First-principles data

We ran HSE on intermetallic Sc3Au2Zn2In2 (Cm, monoclinic) and found that its conventional cell volume (Z = 2) is 352.3 Å³.

We ran r²SCAN on intermetallic WCo2Zn (Fm-3m, cubic) and found that its unit cell volume is 197.1 Å³, its number of atoms in the cell is 16 and its volume per atom is 12.32 Å³.

When intermetallic VPd2 (Immm, orthorhombic) is calculated with GGA-PBEsol, the unit cell volume (Z = 2) is 83.08 Å³.

When the vanadium gold tin carbide V4AuSnC2 (P-6m2, hexagonal) is calculated with r²SCAN, the volume of the conventional unit cell is 103.1 Å³ and the number of atoms in the cell is 8.